Crystal	Symmetry	Theory	Result
rhombohedral manganese plutonium sulfide (Mn₄PuS₈)	R3̄m	r²SCAN	μ_0M_s 0.83 T; spin polarization at EF 100 %
tetragonal Mn-Ru-Al compound MnRu₅Al₄	P4/mmm	r²SCAN	N(E) within ~0.4 eV of EF 0.635 states/eV per atom; degree of spin polarisation around EF 22.60 %; largest local spin magnetic moment μ_spin 3.206 μB